compound  method  TO phonon at Γ [cm⁻¹]  measured
c-boron phosphide  r2SCAN meta-GGA  819  zone-centre TO phonon = 800 cm⁻¹ (zincblende, Raman)